[r2SCAN with HSE06 band edges] Na2LuMoO4(PO4) in Ibca, Lu on Na's site (remark: further charges may be stable): transition level above valence band (+2/+1) = 4.27 eV, transition level below conduction band (+2/+1) = 1.44 eV, transition level above valence band (+1/0) = 4.84 eV, transition level below conduction band (+1/0) = 0.87 eV
[HSE06] GeI6K2O18 in R-3, vacant O site (VO), frac. coords [0.06, 0.54, 0.12], Wyckoff symbol 18f (remark: further charges may be stable): transition level above valence band (+2/0) = 1.73 eV, transition level below conduction band (+2/0) = 2.80 eV
[r2SCAN] wurtzite gallium mononitride in P63mc, Sc at the Ga position paired with a vacant Ga site (ScGa–VGa) (remark: Sc_Ga–v_Ga can rearrange into a lower defect): transition level above valence band (+1/0) = -0.07 eV, transition level above valence band (0/-1) = 0.85 eV, transition level above valence band (-1/-2) = 1.33 eV, transition level above valence band (-2/-3) = 1.69 eV
[r2SCAN] sapphire (aluminum(III) oxide), H interstitial paired with an O interstitial (H_i–O_i) (remark: the host may rearrange around H_i–O_i(-3)): transition level above valence band (-1/-3) = 5.69 eV
[HSE06] Cu2La2O2STe in P4mm, Mg at the La position (MgLa), at (0.5, 0.5, 0.27) on the 1b Wyckoff position: transition level above valence band (0/-1) = 0.03 eV, transition level below conduction band (0/-1) = 2.27 eV
[HSE06] DyRbS2 in R-3m, vacant S site (VS) (remark: further charges may be stable; 4f levels left out): transition level above valence band (+2/+1) = 1.94 eV, transition level below conduction band (+2/+1) = 1.26 eV, transition level above valence band (+1/0) = 2.89 eV, transition level below conduction band (+1/0) = 0.30 eV
[DD-RSH-CAM] AlAsSZn in R3m, vacant S site (VS) (remark: further charges may be stable): transition level above valence band (+2/0) = 0.97 eV, transition level below conduction band (+2/0) = 1.67 eV, transition level above valence band (0/-2) = 2.19 eV, transition level below conduction band (0/-2) = 0.46 eV
[HSE06] double perovskite Ba2CaO6Te, vacant Te site (VTe) (remark: further charges may be stable): transition level above valence band (+3/+2) = 0.94 eV, transition level below conduction band (+3/+2) = 4.29 eV, transition level above valence band (+2/0) = 2.08 eV, transition level below conduction band (+2/0) = 3.15 eV, transition level above valence band (0/-2) = 2.52 eV, transition level below conduction band (0/-2) = 2.70 eV
[r2SCAN with HSE06 band edges] BaTi4O9 (BT4) in Pmmn, vacant Ti site (VTi), Wyckoff position 4e at (0.25, 0.54, 0.69): transition level above valence band (+2/+1) = 0.51 eV, transition level below conduction band (+2/+1) = 3.93 eV, transition level above valence band (+1/0) = 1.24 eV, transition level below conduction band (+1/0) = 3.20 eV, transition level above valence band (0/-1) = 1.83 eV, transition level below conduction band (0/-1) = 2.60 eV
[HSE06] Tb3WO6(BO3) in P63, W on Tb's site (remark: 4f levels left out): transition level above valence band (+3/+2) = 2.72 eV, transition level below conduction band (+3/+2) = 2.14 eV, transition level above valence band (+2/+1) = 3.65 eV, transition level below conduction band (+2/+1) = 1.21 eV, transition level above valence band (+1/0) = 3.82 eV, transition level below conduction band (+1/0) = 1.04 eV
[HSE06] LiTaO3 (lithium metatantalate) in Pnma, O interstitial (O_i): transition level above valence band (+2/0) = 1.18 eV, transition level below conduction band (+2/0) = 3.06 eV, transition level above valence band (0/-2) = 2.27 eV, transition level below conduction band (0/-2) = 1.97 eV
[r2SCAN with HSE06 band edges] Ti(SeO3)2 in P21/c, F on O's site, site 4e at 0.1 0.05 0.75: transition level above valence band (+1/0) = 2.83 eV, transition level below conduction band (+1/0) = 1.20 eV, transition level above valence band (0/-1) = 3.01 eV, transition level below conduction band (0/-1) = 1.02 eV